| compound | space group | functional | remark | result |
|---|---|---|---|---|
| 1T-NbSe2 | P-3m1 | LDA | - | unit cell volume (3 atoms) 61.02 Å³ |
| L12 PtNi3 | Pm-3m | PBE | - | conventional cell volume 48.79 Å³; number of atoms in the cell 4 |
| Ga3 Pt4 Sr2 Ti1 | P-4m2 | r²SCAN | - | volume of the conventional unit cell 197.0 Å³; number of atoms in the cell 10 |
| Ta2ReS3Se3 | Cm | rVV10 | - | conventional cell volume 373.5 Å³; number of atoms in the cell 18 |
| YZnFeO4 | R3m | PET-OMat-S (machine-learned potential) | - | unit cell volume (hexagonal axes) 270.9 Å³; number of atoms in the cell 21; volume per atom 12.90 Å³ |
| Al1 Ga1 N1 P1 | P3m1 | PBEsol | - | cell volume V 60.11 Å³; number of formula units Z 1; volume per atom 15.03 Å³ |
| As2 Cu2 F2 Sr3 | R-3m | r²SCAN | - | cell volume V (hexagonal axes, 27 atoms) 551.1 Å³ |
| Ca1 K1 P4 Ru4 | Cmmm | r²SCAN | - | unit-cell volume 361.0 Å³; number of atoms in the cell 20 |
| Hf15 Ir16 La8 Nb1 | P-4m2 | r²SCAN | - | volume of the conventional unit cell (Z = 1) 893.2 Å³ |
| MnCo2 | P-3m1 | MEAM (force field) | - | volume of the unit cell 34.05 Å³; number of formula units Z 1; volume per atom 11.35 Å³ |
| C3 Ge3 Pb1 Ta5 | P3m1 | PBEsol | - | volume of the conventional unit cell (Z = 1) 212.6 Å³; volume per atom 17.71 Å³ |
| Ba1 Ca1 Cu1 Ga1 | Amm2 | r²SCAN | - | volume of the unit cell 243.3 Å³; number of atoms in the cell 8; volume per atom 30.41 Å³ |
| C1 Hf2 Mo2 N1 | Cmmm | PBEsol | - | cell volume 164.9 Å³; number of formula units Z 2 |
| ScZr2Al | P4/mmm | PBEsol | - | unit cell volume (Z = 1) 83.28 Å³ |
| Ti3Mo | Fm-3m | r²SCAN | doubtful | volume of the unit cell (Z = 4) 264.9 Å³ |
| cubic Mg2Sn | - | revPBE | - | cell volume V 324.2 Å³; number of formula units Z 4 |
| Ge1 Hf1 Sb2 Te6 | Cm | r²SCAN+rVV10 | - | unit-cell volume 643.4 Å³; number of atoms in the cell 20; volume per atom 32.17 Å³ |
| Au1 F6 Sc1 | Cmcm | r²SCAN+rVV10 | - | unit cell volume 491.5 Å³; number of atoms in the cell 32 |
| Ca1 Sb2 Tl2 | R-3m | r²SCAN | - | unit cell volume (hexagonal axes, Z = 3) 512.7 Å³ |
| AlB5N5P | Cm | GFN1-xTB (tight binding) | - | conventional cell volume (Z = 2) 294.3 Å³; volume per atom 12.26 Å³ |
| Ti2TaCd | Fm-3m | MACE-MPA-0 (machine-learned potential) | - | unit cell volume (Z = 4) 280.6 Å³ |
| As1 K1 O1 Sr2 | P4/mmm | HSE06 | - | volume of the conventional unit cell 126.0 Å³; number of atoms in the cell 5 |
| PbGe5C2 | P3m1 | GFN1-xTB (tight binding) | - | cell volume 168.3 Å³; number of formula units Z 1; volume per atom 21.04 Å³ |
| Ge1 Sn1 | Imm2 | LC-ωPBE | - | unit-cell volume 428.9 Å³; number of formula units Z 8; volume per atom 26.81 Å³ |
| Cu1 Ni1 Sb1 Zn2 | P3m1 | r²SCAN+rVV10 | - | conventional cell volume (Z = 1) 77.05 Å³; volume per atom 15.41 Å³ |
| Ag1 Ba1 La1 Se3 | Cmcm | r²SCAN+rVV10 | - | volume of the conventional unit cell (Z = 4) 686.9 Å³ |
| Nb2 Pd1 Se6 | C2/m | r²SCAN+rVV10 | - | cell volume 399.8 Å³; number of formula units Z 2; volume per atom 22.21 Å³ |
| Nb3 O7 Ti1 W2 | Pmmm | r²SCAN | - | volume of the unit cell (Z = 1) 149.6 Å³ |
| N6 O1 Sb4 | Pnnm | r²SCAN | - | unit cell volume 469.7 Å³; number of formula units Z 2; volume per atom 21.35 Å³ |
| wurtzite InP | - | HSE06 | - | conventional cell volume (Z = 2) 102.6 Å³ |
| Cd4 Se3 Te1 | P-43m | bond-order (force field) | - | unit cell volume 232.6 Å³; number of formula units Z 1; volume per atom 29.08 Å³ |
| Ir1 Sb1 Te4 | P-3m1 | r²SCAN+rVV10 | - | unit cell volume 332.4 Å³; number of atoms in the cell 12; volume per atom 27.70 Å³ |